| Formula | Symmetry | Case | Method | Result |
|---|---|---|---|---|
| Co<sub>2</sub>FeAl | Fm-3m | cadmium incorporated on the aluminum sublattice, 1 in every 8 substituted | r2SCAN+rVV10 | substitution energy 2.87 eV |
| Hf<sub>2</sub>InB | R-3m | - | r2SCAN meta-GGA | field gradient Vzz (Hf) 12.2 ×10²¹ V/m²; field gradient's asymmetry (Hf) 0.00; quadrupole coupling size (Hf) 992 MHz; highest NQR line (Hf) 212 MHz; field gradient Vzz (In) -28.1 ×10²¹ V/m²; field gradient's asymmetry (In) 0.00 |
| La8CuSn2 | C2/m | - | r2SCAN meta-GGA | shear modulus 12.6 GPa; Young's modulus 33.7 GPa; Poisson ratio 0.34; density 6.61 g/cm³; hydrostatic bulk modulus 31.2 GPa; universal anisotropy index 3.5 |
| UIr3 | Pm-3m | - | r2SCAN meta-GGA | plasma frequency 4.48 eV; rms Fermi velocity 3.67 ×10⁵ m/s; resistivity times mean free path 10.1 ×10⁻¹⁶ Ω m²; spin polarisation of current -10 % |